monoclinic ZnBa$_2$SbP (space group P2$_1$/m, monoclinic) by HSE06 + SOC -> undoped conductivity over relaxation time (600 K) 0.0011 ×10¹⁸ per Ω m s, undoped conductivity over relaxation time (900 K) 0.039 ×10¹⁸ per Ω m s
triclinic Pb$_2$Se$_5$ (space group P1, triclinic) by r2SCAN + SOC (remark: The undoped crystal's own electrons and holes change the coefficient by 10 μV/K or more up to 10¹⁸ per cm³ at 300 K, up to 10¹⁹ at 600 K and up to 10²⁰ at 900 K, and the second set's often at heavier doping and lower temperature too. Those values, of which some even have their sign reversed, hang on the gap, and on giving electrons and holes the same relaxation time. r2SCAN usually makes a gap too narrow. HSE06 gives these bands a gap of 0.59 eV) -> undoped conductivity over relaxation time (best conducting, 300 K) 0.055 ×10¹⁸ per Ω m s, undoped conductivity over relaxation time (best conducting, 600 K) 1.8 ×10¹⁸ per Ω m s, undoped conductivity over relaxation time (best conducting, 900 K) 7.9 ×10¹⁸ per Ω m s, undoped conductivity over relaxation time (second, 300 K) 0.016 ×10¹⁸ per Ω m s, undoped conductivity over relaxation time (second, 600 K) 0.39 ×10¹⁸ per Ω m s, undoped conductivity over relaxation time (second, 900 K) 1.7 ×10¹⁸ per Ω m s
rhombohedral NdKTe$_2$ (space group R$\bar{3}$m, rhombohedral) by r2SCAN + SOC -> undoped conductivity over relaxation time (a, 600 K) 4.6e-05 ×10¹⁸ per Ω m s, undoped conductivity over relaxation time (a, 900 K) 0.0048 ×10¹⁸ per Ω m s, undoped conductivity over relaxation time (c, 600 K) 1.5e-05 ×10¹⁸ per Ω m s, undoped conductivity over relaxation time (c, 900 K) 0.0016 ×10¹⁸ per Ω m s
orthorhombic IrSbSe (space group Pca2$_1$, orthorhombic) by HSE06 + SOC -> undoped conductivity over relaxation time (900 K) 0.00068 ×10¹⁸ per Ω m s
triclinic ordered Sb$_2$Se$_{2.625}$S$_{0.375}$ (space group P$\bar{1}$, triclinic) by r2SCAN + SOC (remark: The undoped crystal's own electrons and holes change the coefficient by 10 μV/K or more up to 10¹⁸ per cm³ at 900 K, and the second set's often at heavier doping and lower temperature too. Those values hang on the gap, and on giving electrons and holes the same relaxation time. r2SCAN usually makes a gap too narrow) -> undoped conductivity over relaxation time (best conducting, 600 K) 0.00055 ×10¹⁸ per Ω m s, undoped conductivity over relaxation time (best conducting, 900 K) 0.030 ×10¹⁸ per Ω m s, undoped conductivity over relaxation time (second, 600 K) 0.00019 ×10¹⁸ per Ω m s, undoped conductivity over relaxation time (second, 900 K) 0.0097 ×10¹⁸ per Ω m s, undoped conductivity over relaxation time (third, 600 K) 4.7e-05 ×10¹⁸ per Ω m s, undoped conductivity over relaxation time (third, 900 K) 0.0025 ×10¹⁸ per Ω m s
Ba3BN3 (space group P4/mmm) by HSE06 + SOC -> undoped conductivity over relaxation time (900 K) 0.0023 ×10¹⁸ per Ω m s
monoclinic In$_2$CaBa$_2$As$_4$ (space group C2/m, monoclinic) by r2SCAN + SOC (remark: The undoped crystal's own electrons and holes change the coefficient by 10 μV/K or more up to 10¹⁹ per cm³ at 600 K and up to 10¹⁹ at 900 K, and the second set's often at heavier doping and lower temperature too. Those values, of which some even have their sign reversed, hang on the gap, and on giving electrons and holes the same relaxation time. r2SCAN usually makes a gap too narrow. HSE06 gives these bands a gap of 0.76 eV) -> undoped conductivity over relaxation time (300 K) 0.00028 ×10¹⁸ per Ω m s, undoped conductivity over relaxation time (600 K) 0.077 ×10¹⁸ per Ω m s, undoped conductivity over relaxation time (900 K) 0.64 ×10¹⁸ per Ω m s
orthorhombic ScGeSe$_3$ (space group Cmc2$_1$, orthorhombic) by HSE06 + SOC -> undoped conductivity over relaxation time (300 K) 130 ×10¹⁸ per Ω m s, undoped conductivity over relaxation time (600 K) 130 ×10¹⁸ per Ω m s, undoped conductivity over relaxation time (900 K) 130 ×10¹⁸ per Ω m s
tetragonal AgYOTe (space group P4/nmm, tetragonal) by r2SCAN + SOC -> undoped conductivity over relaxation time (900 K) 0.00052 ×10¹⁸ per Ω m s
tetragonal PbPt$_5$Si (space group P4/mmm, tetragonal) by HSE06 + SOC -> undoped conductivity over relaxation time (300 K) 140 ×10¹⁸ per Ω m s, undoped conductivity over relaxation time (600 K) 140 ×10¹⁸ per Ω m s, undoped conductivity over relaxation time (900 K) 150 ×10¹⁸ per Ω m s
tetragonal lead(IV) sulfide (PbS$_2$) (space group I4/mcm, tetragonal) by HSE06 + SOC -> undoped conductivity over relaxation time (a, 300 K) 0.0086 ×10¹⁸ per Ω m s, undoped conductivity over relaxation time (a, 600 K) 0.26 ×10¹⁸ per Ω m s, undoped conductivity over relaxation time (a, 900 K) 0.99 ×10¹⁸ per Ω m s, undoped conductivity over relaxation time (c, 300 K) 0.011 ×10¹⁸ per Ω m s, undoped conductivity over relaxation time (c, 600 K) 0.33 ×10¹⁸ per Ω m s, undoped conductivity over relaxation time (c, 900 K) 1.3 ×10¹⁸ per Ω m s
monoclinic GaCuOS (space group P2$_1$/c, monoclinic) by r2SCAN + SOC (remark: The undoped crystal's own electrons and holes change the coefficient by 10 μV/K or more up to 10¹⁹ per cm³ at 600 K and up to 10²⁰ at 900 K, and the second set's often at heavier doping and lower temperature too. Those values, of which some even have their sign reversed, hang on the gap, and on giving electrons and holes the same relaxation time. r2SCAN usually makes a gap too narrow. HSE06 gives these bands a gap of 1.33 eV) -> undoped conductivity over relaxation time (best conducting, 300 K) 0.00087 ×10¹⁸ per Ω m s, undoped conductivity over relaxation time (best conducting, 600 K) 0.14 ×10¹⁸ per Ω m s, undoped conductivity over relaxation time (best conducting, 900 K) 0.90 ×10¹⁸ per Ω m s, undoped conductivity over relaxation time (second, 300 K) 0.00081 ×10¹⁸ per Ω m s, undoped conductivity over relaxation time (second, 600 K) 0.14 ×10¹⁸ per Ω m s, undoped conductivity over relaxation time (second, 900 K) 0.87 ×10¹⁸ per Ω m s